First-principles data

Calculations on BiYCaSrO$_{6}$ (space group P$\bar{1}$, no. 2) with r2SCAN yield a √⟨u_a²⟩ of Y at 298 K of 0.067 angstrom, an RMS atomic displacement (Y, b axis, 298 K) of 0.065 angstrom, a root-mean-square displacement of yttrium along the c axis at 298 K of 0.066 angstrom, a √⟨u_a²⟩ of Bi at 298 K of 0.057 angstrom, an RMS atomic displacement (Bi, b axis, 298 K) of 0.056 angstrom and a root-mean-square displacement of bismuth along the c axis at 298 K of 0.058 angstrom.